* PuPbCsI₆ (P312): r2SCAN+U nearest neighbours (Pu–I) 3.12 Å, nearest neighbours (Pb–I) 3.24 Å, nearest neighbours (Cs–I) 3.87 Å
* C₉H₁₆N₃O₅P (P1̄): r2SCAN+rVV10 nearest neighbours (H–O) 1.01 Å, nearest neighbours (H–N) 1.03 Å, nearest neighbours (C–H) 1.08 Å, nearest neighbours (C–O) 1.23 Å, nearest neighbours (C–N) 1.34 Å, nearest neighbours (C–C) 1.39 Å